DFT results

Pd3TeO6 (#12), temperature: 900, bands: hse06, carriers: electrons, doping: 19 | phonons at Γ and the response to a field (r²SCAN) | static permittivity, as AMSET was given it: 12.0 | polar phonon's effective energy: 45 meV
AcP (Fm-3m), temperature: 600, bands: hse06, carriers: electrons, doping: 19 | phonons at Γ and the response to a field (r²SCAN) | static permittivity, as AMSET was given it: 45.0 | polar phonon's effective energy: 32 meV
MgBe2Te3 (#9) | phonons at Γ and the response to a field (r²SCAN+rVV10) | static permittivity, as AMSET was given it: 8.2 | polar phonon's effective energy: 46 meV
LiTiPtIn (#216), temperature: 600, bands: hse06, carriers: holes, doping: 19 | phonons at Γ and the response to a field (r²SCAN) | static permittivity, as AMSET was given it: 29.5 | polar phonon's effective energy: 26 meV